Calculated properties

AM05 gives Ta2Ru3C2N3 (P3m1) a density of states within about 0.2 eV of the Fermi energy of 0.531 states/eV per atom. r2SCAN+U gives Sr3Co2O5Cl2 (Imm2) a Co 3d orbital occupancy per atom of 6.8, an occupied Co 3d band center relative to the valence band maximum of -4.65 eV, an O 2p orbital occupancy per atom of 5.2, an occupied O 2p band center relative to the valence band maximum of -2.34 eV, a Cl 3p orbital occupancy per atom of 5.7 and an occupied Cl 3p band center relative to the valence band maximum of -2.98 eV. r²SCAN gives a neutral Cr vacancy in TiCrC (R3m) (36-atom cell, from the pure elements) an E_f of 1.93 eV. r2SCAN+rVV10 with HSE06 band edges predicts that a vacant W site in hexagonal ordered W₀.₈₇₅Mo₀.₁₂₅Se₂ (P-6m2, #187) (1a site (0, 0, 0), most favorable growth conditions for the defect) has an energy of defect formation with the Fermi level at the gap centre of 3.23 eV. r²SCAN predicts that tetragonal LiHfAl₆ (P4/mmm, #123) has a real permittivity ε′ at 633 nm of 5.1 and an imaginary dielectric function ε2(633 nm) of 33. r²SCAN predicts that orthorhombic Mg₆Ge₂Si (Immm, #71) has a bulk modulus divided by modulus of rigidity of 1.13, a speed of longitudinal sound waves of 6.70 km/s, a transverse sound velocity of 4.27 km/s, a Debye velocity of 4.69 km/s, a Debye temperature θD of 503 K and a minimum lattice thermal conductivity of 1.1 W/m-K. optB88-vdW predicts that InGa3AlAs5 (Imm2) has a calculated lowest direct band-gap energy E_dir of 0.286 eV. r²SCAN gives rhombohedral Pt₆Ga₈Al (R-3, #148) a mean atoms-in-molecules (AIM) basin volume for Pt of 22.3 Å^3, a mean atoms-in-molecules (AIM) basin volume for Ga of 13.1 Å^3 and a mean atoms-in-molecules (AIM) basin volume for Al of 5.8 Å^3. r2SCAN+U and HSE06 predicts that triclinic CoRhF₆ (P-1, #2) has a clamped-ion dielectric permittivity ε(∞) of 3.76, an ε_ion of 2.19, a real part of the refractive index of 1.94, a birefringence of 0.421, a sub-bandgap reflectance of 0.102 and an electronic part of the polarisability (αel) of 11.1 Å³ per formula unit. r²SCAN gives MnCo2 (C2/m) a Drude plasma energy ħΩ_p of 5.26 eV, a root mean square (RMS) electron velocity on the Fermi surface of 4.86 ×10⁵ m/s, an electrical resistivity times electron MFP of 11.3 ×10⁻¹⁶ Ω m², a minimum plasma frequency of 5.01 eV, a ħω_p (max) of 5.57 eV and a best-axis ρλ of 10.5 ×10⁻¹⁶ Ω m². TM gives tetragonal ZrCo₂BSi (I4mm, #107) a heat of formation of -0.79 eV per atom. r2SCAN + SOC gives S2I2O11 (Pna21) a spin-orbit-induced spin splitting in the valence band of 6 meV, a conduction-band spin splitting Δc of 0.00 meV and a CB spin-splitting coefficient α of 0.08 eV Å. r²SCAN predicts that baryte (barium sulfate) (absolute temperature 300 K) has a median heat-carrier MFP of 4.9 nm and a κ-weighted median phonon speed of 2.0 km/s. r²SCAN predicts that monoclinic Mg₃Pd₂Ga₄ (C2/m, #12) has a Drude plasma energy ħΩ_p of 5.77 eV, a root mean square (RMS) electron velocity on the Fermi surface of 8.17 ×10⁵ m/s, an electrical resistivity times electron MFP of 13.1 ×10⁻¹⁶ Ω m², a minimum plasma frequency of 5.23 eV, a ħω_p (max) of 6.55 eV and a best-axis ρλ of 10.9 ×10⁻¹⁶ Ω m². r²SCAN gives orthorhombic Cs₄Mg₃H₁₀ (Cmce, #64) a highest phonon frequency ω_max of 1267 cm-1, an average phonon wavenumber of 536 cm-1, a Debye temperature from the mean phonon frequency of 1028 K, a largest phonon band gap of 113 cm-1, a ZPE of 99.7 meV per atom and a cv at 298 K of 0.412 J/(g K). r²SCAN predicts that FePt3Zn (C2/c) has an EFG Vzz (Fe) of -2.19 ×10²¹ V/m², an EFG Vzz (Zn) of -2.38 ×10²¹ V/m², an asymmetry parameter of the electric field gradient at Zn of 0.20, a magnitude of CQ(Zn) of 7.02 MHz and a highest nuclear quadrupole resonance frequency of zinc of 2.09 MHz.